DFT results

With r2SCAN, we obtain for NaIn4 (space group I4/mmm) a maximum phonon frequency ω_max at the Gamma point (no NAC) of 178 1/cm, a lowest optical phonon frequency of 28 1/cm and a frequency ω for in-phase motion of sodium and its periodic copies of 74 1/cm. With HSE06, we obtain for antisite magnesium on the copper sublattice (Mg_Cu) in Cu2MgGeTe4 (space group I-42m) a (0/+) thermodynamic transition level above the valence band edge of 0.85 eV and a (0/+) thermodynamic transition level below the conduction band edge of 0.03 eV. Calculations on C8H8Br4 (space group P2_1/c) (+1.5% biaxial strain parallel to (001)) with HSE06+D3 yield a calculated lowest direct band-gap energy E_dir of 4.587 eV, an orientationally averaged effective hole mass (harmonic average) of 1.692 mₑ, an energy difference ΔE with respect to the unstrained lattice of 0.194 meV per atom and a mean in-plane stress σ∥ (positive = tensile) of 0.220 GPa. Calculations on Sc3IrZn2 (space group P-3m1) with r2SCAN yield an elastic shear modulus of 60 GPa and an E-modulus of 152 GPa. Calculations on thallium bismuth sulfide (10-11) (R-3m) on top of tin dioxide (100) (P4_2/mnm) with r2SCAN+rVV10 yield an interfacial work of separation of 0.55 J/m^2, a minimum distance across the interface d_min of 2.60 Å and a dipole-induced potential shift at the interface of -1.75 eV. Calculations on Ra2AuAs (space group Fm-3m) with r2SCAN+rVV10 yield a V/N of 33.5 Å^3/atom. With r2SCAN, we obtain for Li7USe6 (space group R3) a mean Bader atomic volume of lithium of 3.9 Å^3, a mean Bader atomic volume of uranium of 19.5 Å^3 and a mean Bader atomic volume of selenium of 42.0 Å^3. With r2SCAN shifted to the HSE06 gap with spin–orbit coupling, we obtain for Cs2CeI2Br4 (space group I4/mmm) an ordinary-ray index of refraction at a wavelength of 589 nm of 2.08 and a n (E ∥ c, λ = 589 nm) of 2.30. With r2SCAN with spin–orbit coupling, we obtain for holes in AuScSnTe3 (space group P21/m) (remark: The undoped crystal's own electrons and holes change the coefficient by 10 μV/K or more up to 10¹⁹ per cm³ at 600 K and up to 10²⁰ at 900 K, and the second set's often at heavier doping and lower temperature too. Those values hang on the gap, and on giving electrons and holes the same relaxation time. r2SCAN usually makes a gap too narrow. HSE06 gives these bands a gap of 0.54 eV) a (S²σ/τ)_max at room temperature of 13 ×10¹⁰ W/(m K² s), a (S²σ/τ)_max at T = 600 K of 25 ×10¹⁰ W/(m K² s) and a (S²σ/τ)_max at T = 900 K of 32 ×10¹⁰ W/(m K² s). Calculations on Cu2NiS2 (space group P-42_1m) (double counting: fixed, bands: pbesol, kelvin: 600) with PBEsol+DMFT at 600 K with a fixed double counting yield a magnetic-ion character at the poorer band edge in DMFT, set to 0 if gapless or if a wide band determines the gap of 0.00 %. With r2SCAN+rVV10, we obtain for TlAgZrSe3 (space group P2_1/m) a calculated direct gap Eg,dir with spin-orbit coupling included of 0.92 eV. With r2SCAN, we obtain for SrCaGa2 (space group Amm2) (remark: metallic, and in good metals electrons carry most of the heat) a K/μ of 1.65, a longitudinal acoustic velocity of 4.07 km/s, a transverse speed of sound of 2.36 km/s, a mean acoustic wave velocity of 2.62 km/s, a Debye temperature of 254 K and a glass limit of κ_lat of 0.52 W/m·K.